- Tl2ZrB2O6 (space group R-3m, No. 166): r2SCAN+rVV10 unit-cell volume (hexagonal axes) 461.0 Å³, number of formula units Z 3
- InGaN2 (space group P3m1, No. 156): DFT (LDA) unit cell volume (4 atoms) 52.25 Å³, volume per atom 13.06 Å³
- InAuTi (space group Cmcm, No. 63): SG4 unit cell volume 216.5 Å³, number of atoms in the cell 12
- SnAg2Mn (space group Fm-3m, No. 225): r2SCAN+rVV10 volume of the unit cell (16 atoms) 290.2 Å³
- W2GeSi3 (space group I41md): MACE-MPA-0 (machine-learned potential) unit cell volume 334.1 Å³, number of formula units Z 4
- Hf2CaBaO6 (space group P4mm, No. 99): DFT (PBE) unit cell volume 144.7 Å³, number of formula units Z 1
- Sc4As3Se (space group Pm-3m, No. 221): optB86b-vdW volume of the conventional unit cell (Z = 1) 161.5 Å³
- Sc2O3 (space group Fdd2, No. 43): PBE+D3(BJ) unit cell volume (40 atoms) 442.4 Å³, volume per atom 11.06 Å³
- YLaS2F2 (space group P4mm, No. 99): DFT (r2SCAN) unit-cell volume 106.3 Å³, number of formula units Z 1
- HfTiS3Se (space group Pm): rev-vdW-DF2 unit-cell volume 126.7 Å³, number of formula units Z 1
- VMg3S4 (space group P63/mmc, No. 194): r2SCAN+rVV10 unit cell volume 273.4 Å³, number of atoms in the cell 16
- SrMg2Al2 (space group I4/mmm): optB86b-vdW volume of the unit cell (10 atoms) 252.6 Å³, volume per atom 25.26 Å³
- Co4Eu2GeSi3 (space group P4mm, No. 99): DFT (r2SCAN) unit cell volume 155.6 Å³, number of formula units Z 1, volume per atom 15.56 Å³
- Ba4As2S (space group Fd-3m): PET-OMat-S+D3(BJ) (machine-learned potential) volume of the unit cell 2433 Å³, number of formula units Z 8
- antiperovskite GaCr3N: DFT (PBE) unit cell volume (Z = 1) 55.82 Å³
- CuZr2As2 (space group P63/mmc, No. 194): DFT (PBEsol) unit-cell volume (Z = 2) 174.8 Å³, volume per atom 17.48 Å³